Simulation summary

We ran r2SCAN+rVV10 on RbYIn2Cl6 (space group No. 146) and found that its cell volume (hexagonal axes, Z = 3) is 945.6 Å³ and its volume per atom is 31.52 Å³.

When Cs3RbSe2 (space group No. 72) is calculated with DFT (PBEsol), the unit cell volume is 1109 Å³, the number of formula units Z is 4 and the volume per atom is 46.22 Å³.

When Cs2In2O3 (space group No. 30) is calculated with r2SCAN+rVV10, the unit cell volume (14 atoms) is 306.9 Å³.

When Zn2BiBr (space group No. 166) is calculated with MACE-MPA-0 (machine-learned potential) (remark: doubtful: it relaxed to a cell whose proportions differ from the given one's by over 8%), the volume of the unit cell (hexagonal axes, Z = 3) is 298.4 Å³.

We ran hybrid DFT (HSE06) on HfSnO4 (space group No. 6) and found that its volume of the conventional unit cell (Z = 1) is 69.66 Å³.

We ran r2SCAN+U on zinc-blende cobalt(II) oxide (space group No. 216) and found that its unit-cell volume is 94.88 Å³ and its number of atoms in the cell is 8.

We ran DFT (PBEsol) on BaAgPb6 (space group No. 123) and found that its cell volume (8 atoms) is 259.8 Å³ and its volume per atom is 32.47 Å³.

When MnCrSi2 (space group No. 4) is calculated with DFT (PBEsol), the conventional cell volume (8 atoms) is 91.93 Å³ and the volume per atom is 11.49 Å³.